Rb8HBr3Cl4 (R-3m, No. 166) | r²SCAN+rVV10 | distance to the next valence band: 1.75 eV